Calculations on ScLiSTe (Pmm2) with r2SCAN yield a conventional cell volume (Z = 1) of 90.59 Å³.

Calculations on AlSiP (Cm) with r2SCAN yield a unit cell volume of 246.3 Å³ and a number of atoms in the cell of 12.